{"formula": "hexagonal NaAgBrCl", "sg": "P-6m2", "xc": "r2SCAN+rVV10", "effective mass of holes in the a–b plane [mₑ]": 4.4, "hole effective mass along the c axis [mₑ]": 0.41}